First-principles data

Task: estimate the HSE03 result for Ga$_3$B$_2$NP$_4$ in R3m (remark: doubtful: the gap is so narrow that the bands may be inverted).
Answer: direction-averaged hole mass m$_h$ (harmonic mean) 0.294 m_0

Task: estimate the DFT-r2SCAN result for Al$_5$GaN$_5$As in P1 (+2.4% (001) biaxial strain, out-of-plane dimension fixed).
Answer: direction-averaged hole mass m$_h$ (harmonic mean) 0.751 m_0, strain-induced change in total energy 16.72 meV per atom and average in-plane stress (σ$_{xx}$ + σ$_{yy}$)/2 (tensile > 0) 8.742 GPa

Q: What does DFT-r2SCAN give for SnGeSi$_6$ in P222$_1$ (2/2 superlattice)?
A: The direction-averaged hole mass m$_h$ (harmonic mean) is 0.201 m_0.

Q: What does r2SCAN+D3(BJ)-ATM give for Y$_2$CBr$_2$ in R-3m (remark: doubtful)?
A: The direction-averaged hole mass m$_h$ (harmonic mean) is 0.989 m_0.

Q: What does TASK give for Cu2InBSe4 in I-4?
A: The direction-averaged hole mass m$_h$ (harmonic mean) is 0.386 m_0.

Q: What does rVV10 give for C6H6O7 in P212121 (at 2 GPa)?
A: The direction-averaged hole mass m$_h$ (harmonic mean) is 8.819 m_0.

Task: estimate the DFT-r2SCAN result for HgMg3TeSe3 in R3m (remark: doubtful).
Answer: direction-averaged hole mass m$_h$ (harmonic mean) 0.385 m_0

Q: What does DFT-PBEsol give for MgIn2SeS3 in P1?
A: The direction-averaged hole mass m$_h$ (harmonic mean) is 0.452 m_0, the shear modulus (VRH average) is 15.39 GPa, the Young's modulus (Voigt–Reuss–Hill average) is 39.36 GPa, the max. Γ phonon freq. (computed cell) is 341.5 cm^-1, the E$_{mix}$ (ref. MgIn$_2$Se$_4$ and MgIn$_2$S$_4$, both I-4) is 1.222 meV per atom and the Poisson's ratio (Voigt–Reuss–Hill average) is 0.279.

Q: What does DFT (LDA) give for CdZn$_2$S$_3$ in P3m1 ((11-20) in-plane biaxial strain of +0.8%)?
A: The direction-averaged hole mass m$_h$ (harmonic mean) is 0.415 m_0, the strain-induced change in total energy is 1.077 meV per atom and the average in-plane stress (σ$_{xx}$ + σ$_{yy}$)/2 (tensile > 0) is 1.067 GPa.

Task: estimate the r2SCAN+D3(BJ) result for Sb4O4SeS in Pm.
Answer: direction-averaged hole mass m$_h$ (harmonic mean) 0.809 m_0 and max. Γ phonon freq. (computed cell) 631.8 cm^-1

Task: estimate the SCAN result for Al$_3$PAs$_2$ in P3m1.
Answer: direction-averaged hole mass m$_h$ (harmonic mean) 0.298 m_0

Q: What does DFT-PBEsol give for Fr2Na2TeSe in Imma?
A: The direction-averaged hole mass m$_h$ (harmonic mean) is 0.880 m_0, the shear modulus (VRH average) is 8.25 GPa, the Young's modulus (Voigt–Reuss–Hill average) is 21.37 GPa, the max. Γ phonon freq. (computed cell) is 187.8 cm^-1, the E$_{mix}$ (ref. FrNaTe and FrNaSe, both P4/nmm) is 9.964 meV per atom and the Poisson's ratio (Voigt–Reuss–Hill average) is 0.295.

Q: What does r2SCAN+rVV10 give for Hf$_2$Sn$_3$S$_4$Se$_6$ in P3m1 ((0001) in-plane biaxial strain of -0.75%)?
A: The direction-averaged hole mass m$_h$ (harmonic mean) is 0.289 m_0.

Task: estimate the HSE06+D3 result for carbon diselenide in P4$_2$/mnm (remark: doubtful).
Answer: direction-averaged hole mass m$_h$ (harmonic mean) 0.870 m_0

Q: What does DFT-r2SCAN give for CdGePSb in I2$_1$2$_1$2$_1$ (remark: doubtful: the gap is so narrow that the bands may be inverted)?
A: The direction-averaged hole mass m$_h$ (harmonic mean) is 0.058 m_0.

Task: estimate the DFT-PBEsol result for Ba$_2$La$_2$O$_5$ in P2$_1$/c ((001) in-plane biaxial strain of -0.75%) (remark: doubtful).
Answer: direction-averaged hole mass m$_h$ (harmonic mean) 2.655 m_0